First-principles data

We ran r2SCAN+rVV10 with HSE06 band edges on 1L-PtS2/1L-WTe2 and found that its CBM of the top layer relative to the bottom layer is -0.536 eV.

When 1L-MoTe2/1L-MoxW1−xTe2 (x = 0.25) is calculated with r2SCAN+rVV10 with HSE06 band edges, the CBM of the top layer relative to the bottom layer is -0.125 eV.

When MoS2 on MoTeS is calculated with r2SCAN+rVV10 with HSE06 band edges, the CBM of the top layer relative to the bottom layer is 0.572 eV.

We ran r2SCAN+rVV10 with HSE06 band edges on 1L-GaGeTe/1L-MoSeS and found that its CBM of the top layer relative to the bottom layer is 0.540 eV.

We ran r2SCAN+rVV10 with HSE06 band edges on PbFI on MoSi2N4 and found that its CBM of the top layer relative to the bottom layer is -0.578 eV.

We ran r2SCAN+rVV10 with HSE06 band edges on Ca(OH)2 on Cu2WS4 and found that its CBM of the top layer relative to the bottom layer is 2.87 eV.